DFT results

Formula & Symmetry & Functional & Magnetization M [μ_B/atom] \\
\hline
cesium gold carbide CsAuC$_{2}$ & P4$_{2}$/mmc, #131 & HSE06 hybrid DFT & 0.00 \\
Gd3LuS6 & Pmma & r2SCAN+rVV10 & 0.70 \\